Calculated properties

Q: What does r2SCAN give for the (112) surface of HgCrO4 (Cmcm)?
A: The H$_{2}$O adsorption energy at a metal or metalloid cation site is -0.55 eV, the NH$_{3}$ adsorption energy at a metal or metalloid cation site is -1.12 eV and the relative energy of adsorption ΔE$_{ad}$(H$_{2}$O) − ΔE$_{ad}$(NH$_{3}$) at a surface metal or metalloid ion is 0.57 eV.

Q: What does r2SCAN+rVV10 give for Mg$_{2}$CuGeSe$_{4}$ (I$\bar{4}$2m, tetragonal)?
A: The minimum copper–selenium bond distance d$_{min}$ is 2.41 Å, the minimum germanium–selenium bond distance d$_{min}$ is 2.56 Å and the minimum magnesium–selenium bond distance d$_{min}$ is 2.56 Å.